DFT results

SiC (P63) by r²SCAN, averaged at 300 K, over all directions => average hole effective mass 1.16 mₑ; vs measured: SiC (4H, P63mc): hole mass = 1 m_e (density-of-states)
2H-CuYO$_{2}$ by r²SCAN, averaged at 300 K, over all directions => average hole effective mass 3.54 mₑ